First-principles data

hexagonal Ta2NbC3 in #194 was studied in DFT-r2SCAN, where its volume of the unit cell (Z = 2) equals 136.1 Å³.
tetragonal Sn4GeS5 in #79 was studied in DFT-HSE06, where its unit cell volume equals 483.6 Å³ and its number of formula units Z equals 2.
Within MACE-MPA-0 (machine-learned potential), Ca2SnO4 in Pbam is found to have a unit cell volume (Z = 2) of 189.1 Å³.
Within WC, Tl3AsSe3 in R3m is found to have a unit cell volume (hexagonal axes) of 580.4 Å³, a number of formula units Z of 3 and a volume per atom of 27.64 Å³.
Ca2CoO4 in Fddd was studied in PBE0, where its unit cell volume equals 785.1 Å³ and its number of formula units Z equals 8.
orthorhombic Sr3Ni7N4 in #71 was studied in DFT-r2SCAN, where its cell volume V equals 441.3 Å³, its number of formula units Z equals 2 and its volume per atom equals 15.76 Å³.
orthorhombic CoAg2Cu in #25 was studied in EAM (force field), where its unit cell volume equals 58.35 Å³ and its number of formula units Z equals 1.
Within PET-OMat-S+D3(BJ) (machine-learned potential), orthorhombic BaSr3S4 in #65 is found to have a unit cell volume of 453.0 Å³ and a number of formula units Z of 2.
Within DFT-r2SCAN, rhombohedral KPd3HgSe2 in #166 is found to have a cell volume (hexagonal axes, 21 atoms) of 515.6 Å³.
Within MACE-MPA-0 (machine-learned potential), GeHf2N4 in Pm is found to have a volume of the conventional unit cell of 209.4 Å³, a number of formula units Z of 2 and a volume per atom of 14.96 Å³.
monoclinic NbNi3P2 in #6 was studied in DFT-PBE, where its volume of the unit cell (Z = 3) equals 221.0 Å³.
Within DFT-PBEsol, Heusler MnRh2Sn in #225 is found to have a unit cell volume of 238.6 Å³ and a number of atoms in the cell of 16.
tetragonal Tl2InSbS4 in #121 was studied in DFT (LDA), where its conventional cell volume (16 atoms) equals 410.7 Å³.
Within DFT-r2SCAN, Pb4Zr3TiO12 in I4mm is found to have a volume of the conventional unit cell (40 atoms) of 568.4 Å³ and a volume per atom of 14.21 Å³.
rhombohedral BaLuTe2 in #166 was studied in DFT (LDA), where its unit-cell volume (hexagonal axes) equals 381.4 Å³ and its number of atoms in the cell equals 12.
monoclinic SnGeO3 in #14 was studied in r2SCAN+rVV10, where its cell volume equals 345.9 Å³, its number of atoms in the cell equals 20 and its volume per atom equals 17.30 Å³.